r²SCAN run on MnN (P63/mmc) finished: cell volume V = 74.24 Å³, number of formula units Z = 4
optB88-vdW run on intermetallic PtZnSn₂ (P3̄m1, #164) finished: cell volume (4 atoms) = 87.51 Å³, volume per atom = 21.88 Å³